DFT results

When hexagonal WNiP (No. 189) is calculated with PBEsol with spin–orbit coupling, the plasma frequency ωp is 2.6 eV, the root-mean-square Fermi velocity is 0.18 ×10⁶ m/s, the ħω_ln is 20 meV, the root-mean-square phonon energy ħω_2 weighted by electron–phonon coupling is 26 meV, the λ⟨ω²⟩ is 540 meV² and the energy below which phonons contribute 50% of the EPC constant λ is 18 meV.

When MoSi2-type Ti2Pd (I4/mmm) is calculated with r2SCAN meta-GGA, the plasma frequency ωp is 4.6 eV, the root-mean-square Fermi velocity is 0.48 ×10⁶ m/s, the ħω_ln is 16 meV, the root-mean-square phonon energy ħω_2 weighted by electron–phonon coupling is 21 meV, the λ⟨ω²⟩ is 130 meV² and the energy below which phonons contribute 50% of the EPC constant λ is 13 meV.